* ScInS2 (#160): LDA conventional cell volume (hexagonal axes, 12 atoms) 248.6 Å³